First-principles data

Calculations on NaOH [Cmc21] with GGA-PBE yield a unit cell volume of 125.6 Å³ and a number of formula units Z of 4. Calculations on HfPtSi [Pnma, no. 62] with SevenNet-l3i5 (machine-learned potential) yield a unit cell volume (Z = 4) of 195.4 Å³. With r2SCAN meta-GGA, we obtain for ThOsSi$_3$ [I4mm, no. 107] a unit cell volume of 179.1 Å³ and a number of atoms in the cell of 10. With r2SCAN+rVV10, we obtain for Sb$_2$S$_3$ [P2$_1$/m, no. 11] a unit cell volume (20 atoms) of 523.0 Å³. Calculations on Mg$_4$Se$_3$O [P$\bar{4}$3m, no. 215] with TM yield a unit cell volume (Z = 1) of 171.5 Å³. With r2SCAN+rVV10, we obtain for S1 Se1 Te2 W2 [P3m1] a unit cell volume of 134.7 Å³, a number of atoms in the cell of 6 and a volume per atom of 22.44 Å³. Calculations on scheelite HfGeO$_4$ with SevenNet-0 (machine-learned potential) yield a unit cell volume of 252.8 Å³ and a number of formula units Z of 4. Calculations on Cu$_2$CdSn$_3$S$_8$ [R$\bar{3}$m, no. 166] with r2SCAN meta-GGA yield a unit cell volume (hexagonal axes) of 919.8 Å³ and a number of atoms in the cell of 42.